{"compound": "Zr0.9Mg0.1O1.9 on a 4H-SiC substrate", "method": "r2SCAN with hybrid band edges", "remark": "a learned potential made the glass; this method failed a lab check: barrier for electrons", "conduction band offset (Zr0.9Mg0.1O1.9 minus 4H-SiC) [eV]": 0.352}
{"compound": "orthorhombic Fe3Sn", "space_group": "No. 59", "method": "r²SCAN", "principal EFG component Vzz at the Sn site [×10²¹ V/m²]": 2.66, "(Vxx − Vyy)/Vzz at the Sn site": 0.40}
{"compound": "MAX-phase Ti2GaC", "method": "r²SCAN", "298 K rms displacement ⟨u_c²⟩^(1/2) of titanium atoms [Å]": 0.056, "r.m.s. amplitude of thermal vibration of Ti transverse to the c-axis at T = 298 K [Å]": 0.055, "298 K rms displacement ⟨u_c²⟩^(1/2) of gallium atoms [Å]": 0.062, "r.m.s. amplitude of thermal vibration of Ga transverse to the c-axis at T = 298 K [Å]": 0.104, "298 K rms displacement ⟨u_c²⟩^(1/2) of carbon atoms [Å]": 0.068, "r.m.s. amplitude of thermal vibration of C transverse to the c-axis at T = 298 K [Å]": 0.059}
{"compound": "triclinic ZnInGaTeS3", "space_group": "No. 1", "method": "r2SCAN+rVV10 shifted to the HSE06 gap", "static refractive index n(0)": 2.51, "electronic contribution to the dielectric constant": 6.28, "RI at 589 nm": 2.70, "Δn (long-wavelength limit)": 0.052, "birefringence (λ = 589 nm)": 0.066, "direct optical absorption onset E_onset at 1 μm⁻¹ [eV]": 2.61}
{"compound": "monoclinic Sc2Zr4Ge3C3", "space_group": "No. 15", "method": "r²SCAN", "plasma energy ħω_p [eV]": 2.84, "RMS Fermi velocity [×10⁵ m/s]": 4.48, "ρλ [×10⁻¹⁶ Ω m²]": 28.0, "smallest intraband plasma frequency [eV]": 1.70, "highest plasma frequency ωp in any direction [eV]": 3.29, "ρ × λ (best axis) [×10⁻¹⁶ Ω m²]": 21.3}
{"compound": "rhombohedral ordered NbSe0.5S1.5", "space_group": "No. 166", "method": "r2SCAN+rVV10", "remark": "metallic, and in good metals electrons carry most of the heat", "B/G ratio": 1.81, "longitudinal speed of sound [km/s]": 4.02, "transverse sound velocity [km/s]": 2.27, "average speed of sound [km/s]": 2.52, "Debye temperature θD [K]": 274, "minimum lattice thermal conductivity κ_min [W/(m·K)]": 0.63}
{"compound": "trigonal Ga2InSb2", "space_group": "No. 164", "method": "PET-OMat-S (machine-learned potential)", "lowest zone-center optical phonon frequency (negative if imaginary) [cm⁻¹]": 53.74}
{"compound": "tetragonal Mg5Ag4Al", "space_group": "No. 123", "method": "r²SCAN", "density of states at the Fermi level [per eV per atom]": 0.32}